Computed values

We ran Hartree-Fock on trigonal C₄HfSiZr₂ (space group No. 156) and found that its calculated band gap Eg is 7.11 eV.

We ran HSE06 on Hf3O3N2 (space group Cmcm) and found that its volume per atom is 14.0 Å³/atom.

We ran r2SCAN on tetragonal MnPd₁₄Sn (space group No. 123) and found that its plasma frequency is 4.34 eV, its Fermi-surface rms average of vF is 3.28 ×10⁵ m/s, its ρ·λ is 10.2 ×10⁻¹⁶ Ω m², its minimum plasma energy ħω_p is 3.97 eV, its maximum plasma frequency is 4.51 eV and its ρ0λ along the best axis is 9.59 ×10⁻¹⁶ Ω m².

We ran HSE06 on selenium-site nitrogen in rhombohedral AlAsSeZn (space group No. 160) and found that its acceptor level (0/-) above Ev is 0.08 eV and its acceptor level (0/-) below Ec is 2.34 eV.